Q: What does r2SCAN+D3(BJ) give for hexagonal AlBN2 [No. 187]?
A: The cell volume is 49.01 Å³, the number of atoms in the cell is 4 and the volume per atom is 12.25 Å³.

Q: What does r2SCAN+rVV10 give for monoclinic AmOBr3 [No. 12]?
A: The cell volume is 545.0 Å³ and the number of atoms in the cell is 20.

Q: What does r2SCAN+rVV10 give for Nb2CP MAX phase?
A: The cell volume (Z = 2) is 108.6 Å³.

Q: What does DFT-HSE06 give for ZnSnO2 [Pca21]?
A: The cell volume (Z = 4) is 264.8 Å³.